DFT results

r²SCAN+rVV10 predicts that monolayer SnS on V(100) (remark: the sheet didn't stay whole) has a unrelaxed work of separation of 5.18 J/m², a work function of the contact of 3.97 eV and a change of vacuum level on adding the sheet of 0.431 eV.
r²SCAN+rVV10 predicts that the NbC(100)–GeS monolayer interface has a unrelaxed work of separation of 0.866 J/m², a spacing of 2.85 Å, a work function of the contact of 3.71 eV and a change of vacuum level on adding the sheet of 0.0658 eV.